DFT results

Task: estimate the Boltzmann equation in r2SCAN+rVV10 result for BaAg2SiTe4 (I222).
Answer: r2SCAN BTE mode-averaged phonon linewidth normalized by frequency at room temperature 34.93 %

Task: estimate the Boltzmann equation in r2SCAN+rVV10 result for Tl3AsSe3 (thallium arsenic selenide) (R3m) (temperature: 300).
Answer: r2SCAN BTE mode-averaged phonon linewidth normalized by frequency at room temperature 12.37 %

Task: estimate the Boltzmann equation in r2SCAN+rVV10 result for MnPo (F-43m) (temperature: 300).
Answer: r2SCAN BTE mode-averaged phonon linewidth normalized by frequency at room temperature 2.12 % and Wigner coherence term as a fraction of the total lattice thermal conductivity at room temperature (r2SCAN, Boltzmann transport) 1.28 %